UB<sub>2</sub>O<sub>6</sub> (C2/c) / r2SCAN+rVV10 / bulk elastic modulus 54 GPa
Nb<sub>3</sub>Ta<sub>4</sub> (R-3m) / DFT-r2SCAN / bulk elastic modulus 191 GPa
C<sub>6</sub>H<sub>3</sub>Li<sub>2</sub>N<sub>3</sub>O<sub>7</sub> (P2<sub>1</sub>) / r2SCAN+rVV10 / bulk elastic modulus 20 GPa
CdHgIn2F10 (P-1) / DFT-r2SCAN / bulk elastic modulus 22 GPa
As2O2S (P1) / r2SCAN+rVV10 / bulk elastic modulus 18 GPa
InGeF<sub>6</sub> (R-3) / r2SCAN+rVV10 / bulk elastic modulus 29 GPa
FeMnB (C2/c) / DFT-r2SCAN / bulk elastic modulus 186 GPa
In<sub>2</sub>NiPr (Cmcm) / DFT-r2SCAN / bulk elastic modulus 79 GPa
Ir<sub>2</sub>Mn (I4/mmm) / DFT-r2SCAN / bulk elastic modulus 228 GPa
Al<sub>4</sub>Au<sub>3</sub>MgY<sub>2</sub> (P-4m2) / DFT-r2SCAN / bulk elastic modulus 98 GPa
RbOH·H<sub>2</sub>O (Cmc2<sub>1</sub>) / DFT-r2SCAN / bulk elastic modulus 25 GPa
Li2SrSiO4 (P3121) / DFT-r2SCAN / bulk elastic modulus 96 GPa